Computed values

compound & symmetry & method & remark & net moment per formula unit [μB] \\
\hline
Ba2Fe2O5 & P4/mmm & WC & not the ground state & 8.02 \\
KCr$_{2}$Te$_{4}$ & P2/m, No. 10 & r2SCAN+rVV10 & - & 5.55 \\
InMnVH$_{6}$ & P312, No. 149 & HSE06 hybrid DFT & doubtful; another spin order may be lower & 1.00 \\
ScSe$_{2}$S & Cmcm, No. 63 & r2SCAN+rVV10 & - & 0.00 \\